Sr₃Sc₂N₄ (C2/c); r2SCAN meta-GGA; unit cell volume 633.6 Å³; number of formula units Z 4; volume per atom 17.60 Å³
Tl₄H₄Te₂O₁₀·10H₂O (P-1); r2SCAN+rVV10; unit cell volume 508.5 Å³; number of formula units Z 1
ZnS (P6₃/mmc); r2SCAN meta-GGA; unit cell volume 65.62 Å³; number of formula units Z 2
LiMg₂Ga (Fm-3m); PET-OMat-S (machine-learned potential); unit cell volume 295.3 Å³; number of atoms in the cell 16
Na₂AuH₅ (I4mm); DFT (PBEsol); unit cell volume (Z = 2) 196.2 Å³
ZnMnSnO₄ (P4₁22); r2SCAN+U; unit cell volume 336.8 Å³; number of formula units Z 4
Mg2SnGeO6 (R3); rigid-ion Morse (force field); unit cell volume (hexagonal axes) 319.8 Å³; number of formula units Z 3
alpha-CuAlCl₄; r2SCAN meta-GGA; unit cell volume (12 atoms) 295.6 Å³
willemite-II Si₃N₄; r2SCAN+rVV10; unit cell volume 266.3 Å³; number of atoms in the cell 28; volume per atom 9.510 Å³
face-centered cubic Sc; PET-OMAD-S (machine-learned potential); unit cell volume 94.25 Å³; number of atoms in the cell 4
LiNi₄Zn₃ (Pmmm); r2SCAN meta-GGA; unit cell volume (8 atoms) 90.80 Å³
Ni2ZnAs2 (R-3m); r2SCAN+rVV10; unit cell volume (hexagonal axes) 234.3 Å³; number of atoms in the cell 15
ordered Mg₀.₅Zn₀.₅O (R-3m); LDA+U; unit cell volume (hexagonal axes, 12 atoms) 110.5 Å³
Li₂CdCoN₂ (Cm); HSE06 hybrid DFT (remark: doubtful: a missing or small moment may come from starting with too little spin, or none); unit cell volume (Z = 2) 134.6 Å³
LaYTa₂O₈ (P2); DFT (PBE); unit cell volume (Z = 1) 160.3 Å³
SrRuFeO₆ (P-31c); CHGNet 0.3.0 (machine-learned potential); unit cell volume 248.7 Å³; number of atoms in the cell 18
Ti₃WAl₈ (Amm2); r2SCAN meta-GGA; unit cell volume (24 atoms) 371.1 Å³; volume per atom 15.46 Å³
PbHfS3 (Pm-3m); SevenNet-0 (machine-learned potential); unit cell volume (Z = 1) 120.9 Å³
Ba₄Cd₄SiGe₃ (I4mm); r2SCAN meta-GGA; unit cell volume (24 atoms) 695.3 Å³; volume per atom 28.97 Å³
Ni₂Pt₈Ge (C2/m); r2SCAN meta-GGA; unit cell volume 321.6 Å³; number of atoms in the cell 22
Y₄N₃ (Pm-3m); LAK; unit cell volume 121.0 Å³; number of formula units Z 1; volume per atom 17.29 Å³
Li₂Al₂CrO₅ (C2/m); r2SCAN+U; unit cell volume 686.4 Å³; number of atoms in the cell 80
C34H18O2 (C2); r2SCAN+rVV10; unit cell volume (Z = 2) 1058 Å³
Sr₃Cu₂H₉ (P-3m1); r2SCAN meta-GGA; unit cell volume (14 atoms) 155.7 Å³
VPS₃ (Cmc2₁); r2SCAN meta-GGA; unit cell volume 812.0 Å³; number of atoms in the cell 40; volume per atom 20.30 Å³
Rb₂TaNbS₆ (Imm2); r2SCAN meta-GGA (remark: doubtful: the cells may differ in a second way, such as a distortion that only some of them made, so their differences needn't come from the stated change); unit cell volume 549.1 Å³; number of formula units Z 2
PmBiO3 (C2); r2SCAN meta-GGA; unit cell volume (Z = 4) 305.8 Å³
Ag2BeSiTe4 (I-42m); r2SCAN meta-GGA; unit cell volume 452.0 Å³; number of atoms in the cell 16
SrFeOsO₆ (P312); DFT (PBEsol) (remark: doubtful); unit cell volume 116.1 Å³; number of formula units Z 1
Ba₂In₃GaAl₄ (P-4m2); r2SCAN meta-GGA; unit cell volume 258.1 Å³; number of formula units Z 1; volume per atom 25.81 Å³
wurtzite BP; r2SCAN meta-GGA; unit cell volume (Z = 2) 46.72 Å³
full-Heusler Ru₂MnGe; vdW-DF3-opt2; unit cell volume (Z = 4) 212.0 Å³; volume per atom 13.25 Å³